Computed values

## TlMoH2Cl8 in P-1
r²SCAN+U+rVV10 shifted to the HSE06 gap results
refractive index n at 23° from [100] (λ = 589 nm): 2.44
principal refractive index at 589 nm (axis inclined 31° to c): 2.58
589 nm refractive index along an indicatrix axis inclined at 48° to b: 2.82

## InSbSe in C2/m
r2SCAN results
r2SCAN-calculated ε_inf: 14.06